Calculated properties

| Compound | Space group | Theory | Mean net atomic charge of Bi from Bader analysis [e] | Mean net atomic charge of Sc from Bader analysis [e] | Mean net atomic charge of O from Bader analysis [e] |
|---|---|---|---|---|---|
| BiScO4 | Cmmm | r2SCAN meta-GGA | 2.65 | 2.16 | -1.20 |